Simulation summary

Compound & Space group & Functional & VRH Poisson's ratio & Longitudinal sound velocity v$_{l}$ (polycrystalline) [km/s] & Polycrystalline transverse sound velocity [km/s] & Debye temperature (elastic) [K] \\
\hline
MgTaAu$_{2}$ & Pmmm & GGA-PBEsol & 0.333 & 3.765 & 1.884 & 244.3 \\